Calculated properties

C3 Si1 V6 in P2<sub>1</sub>/m | r²SCAN (remark: metallic, and in good metals electrons carry most of the heat) | bulk over shear modulus: 1.98 | longitudinal sound speed: 8.47 km/s | transverse sound speed: 4.65 km/s | mean sound speed: 5.19 km/s | Debye temperature: 698 K | minimum lattice thermal conductivity: 2.0 W/(m K)
Mo1 Ta6 W5 in Immm | r²SCAN (remark: metallic, and in good metals electrons carry most of the heat) | bulk over shear modulus: 3.46 | longitudinal sound speed: 4.50 km/s | transverse sound speed: 2.06 km/s | mean sound speed: 2.32 km/s | Debye temperature: 270 K | minimum lattice thermal conductivity: 0.73 W/(m K)